First-principles data

AuRuSr2Si2 (P-4m2) by HSE06 hybrid DFT => calculated band gap 0.00 eV
CdGeO3 ilmenite (R-3) by HSE06 hybrid DFT => electronic permittivity 3.96, refractive index 1.99, birefringence 0.000, reflectance below the gap 0.109, electronic polarisability 6.71 Å³ per formula unit
orthorhombic CaZrO3 (Pnma), Nb on Zr's site by HSE06 hybrid DFT => zero phonon line (hole capture at charge 0) 4.32 eV, relaxation energy (hole capture at charge 0) 1.04 eV, mean phonon energy (hole capture at charge 0) 83 meV, lower bound on the Huang Rhys factor (hole capture at charge 0) 12.5, classical barrier to nonradiative capture (hole capture at charge 0) 2.59 eV, emission peak if radiative (hole capture at charge 0) 3.28 eV
AuPd2Mg6 (P-3m1) by r2SCAN meta-GGA => reflectance (450 nm) 67 %, reflectance (550 nm) 70 %, reflectance (633 nm) 76 %, reflectance (650 nm) 76 %